DFT results

tetragonal Ca2Lu2CSb2 in I4/mmm, tetragonal | r2SCAN+rVV10 | energy above hull 0.0 meV/atom | cohesive energy 4.93 eV/atom | states at Fermi level 0.03 per eV per atom | unenhanced Sommerfeld coefficient 0.56 mJ/(mol K²) | density 6.50 g/cm³ | formation energy with spin-orbit coupling -1.091 eV/atom
La4CuPdSn8 in Cm | PBEsol+DMFT | electronic heat capacity coefficient γ 15.44 mJ/(mol K²)
LaIr2Al3 in C2/m | r²SCAN | energy above hull 46 meV/atom | cohesive energy 5.72 eV/atom | states at Fermi level 0.47 per eV per atom | unenhanced Sommerfeld coefficient 6.60 mJ/(mol K²) | density 9.06 g/cm³ | formation energy with spin-orbit coupling -0.881 eV/atom
tetragonal BaAgAl2Sn in I4mm, tetragonal | r²SCAN | energy above hull 6 meV/atom | cohesive energy 3.45 eV/atom | states at Fermi level 0.29 per eV per atom | unenhanced Sommerfeld coefficient 3.45 mJ/(mol K²) | density 5.55 g/cm³ | formation energy with spin-orbit coupling -0.380 eV/atom